DFT results

HISS predicts that Cu2Al3 (P-3m1) has a volume of the unit cell (5 atoms) of 73.18 Å³.

HSE06 gives Al(SO4)F (Pna21) a conventional cell volume of 327.3 Å³ and a number of formula units Z of 4.

r2SCAN+D3(BJ) gives HfZrSSe3 (Cm) a cell volume (12 atoms) of 295.8 Å³.

PBEsol gives Na4Lu4Se5S3 (Cm) a cell volume V (32 atoms) of 734.6 Å³.

LDA predicts that lithium metagallate (P4/mmm) has a unit cell volume of 31.93 Å³, a number of formula units Z of 1 and a volume per atom of 7.983 Å³.

r2SCAN predicts that MnPtNi4 (Cmmm) has a volume of the unit cell (Z = 2) of 142.9 Å³ and a volume per atom of 11.91 Å³.

r2SCAN predicts that Co2S3 (P21/m) has a cell volume (10 atoms) of 149.7 Å³.

r2SCAN gives Na3BN2 (P21/c) a unit cell volume (Z = 4) of 326.2 Å³.

r2SCAN predicts that PdIn5 (P4/mmm) has a volume of the unit cell of 150.8 Å³ and a number of atoms in the cell of 6.

vdW-DF-C09 predicts that Ba2BiSbO6 (R-3) has a unit cell volume (hexagonal axes) of 477.0 Å³, a number of formula units Z of 3 and a volume per atom of 15.90 Å³.

vdW-DF2 predicts that stannous sulfide (P63/mmc) has a cell volume (4 atoms) of 115.4 Å³.

r2SCAN+U+rVV10 predicts that Tl3Cr2Cl7 (I4/mmm) has a unit cell volume of 613.9 Å³ and a number of atoms in the cell of 24.

r2SCAN+U predicts that NaCuNiF6 (P-31c) has a unit cell volume (18 atoms) of 220.3 Å³.

r2SCAN predicts that Li3SrScTe4 (P-43m) has a volume of the conventional unit cell of 308.6 Å³, a number of formula units Z of 1 and a volume per atom of 34.28 Å³.

PET-MAD-S 1.6 (machine-learned potential) predicts that CsRbTeCl4Br2 (I-4m2) has a volume of the conventional unit cell of 598.7 Å³ and a number of formula units Z of 2.

r2SCAN+rVV10 gives Bi3SbSe6 (P21/m) a volume of the conventional unit cell (20 atoms) of 584.8 Å³.